DFT results

## CuCoO(AsO4) [C2/c]
r2SCAN+U results
unit cell volume (32 atoms): 372.5 Å³

## InNbO4 [#13]
DFT (r2SCAN) results
unit cell volume: 145.5 Å³
number of formula units Z: 2

## Ta2Co3Cu [R-3m]
PET-OMat-S (machine-learned potential) results
unit cell volume (hexagonal axes): 231.9 Å³
number of formula units Z: 3

## TaC2 [#191]
DFT-PBEsol results
unit cell volume (Z = 1): 26.80 Å³
volume per atom: 8.934 Å³

## MoPdPt [#65]
DFT (LDA) results
unit cell volume (12 atoms): 174.2 Å³

## YbHF [P-62m]
DFT (r2SCAN) results
unit cell volume (Z = 3): 104.7 Å³
volume per atom: 11.63 Å³

## KRhSe2 [R3m]
rev-vdW-DF2 results
unit cell volume (hexagonal axes): 280.6 Å³
number of formula units Z: 3

## TiRhAs [F-43m]
MACE-MPA-0 (machine-learned potential) results
unit cell volume: 207.4 Å³
number of atoms in the cell: 12

## kyanite (Al2SiO5) [P-1]
DFT-PBEsol results
unit cell volume: 296.0 Å³
number of formula units Z: 4

## NaCl-type NdN
HSEsol results
unit cell volume: 133.4 Å³
number of formula units Z: 4

## InAl3AsBi3 [#38]
DFT-PBEsol results
unit cell volume (Z = 2): 494.5 Å³

## Hf3C2N [#12]
DFT-PBEsol results
unit cell volume: 286.4 Å³
number of atoms in the cell: 24